Computed values

According to r²SCAN, Zn₄RuNb (space group #216) has an absorption of a small sphere in water (400 to 700 nm) of 9.2 μm²/μm³ and an absorption of a small sphere in water (700 to 1350 nm) of 3.3 μm²/μm³.
At the r²SCAN level, RhMoTa₂ (space group #123) shows an absorption of a small sphere in water (400 to 700 nm) of 9.9 μm²/μm³ and an absorption of a small sphere in water (700 to 1350 nm) of 3.7 μm²/μm³.
At the r²SCAN level, ScPd4Ga3 (space group R-3m) shows an absorption of a small sphere in water (400 to 700 nm) of 21 μm²/μm³ and an absorption of a small sphere in water (700 to 1350 nm) of 7.3 μm²/μm³.
According to r²SCAN, ScPdAl (space group Pnma) has an absorption of a small sphere in water (400 to 700 nm) of 20 μm²/μm³ and an absorption of a small sphere in water (700 to 1350 nm) of 5.0 μm²/μm³.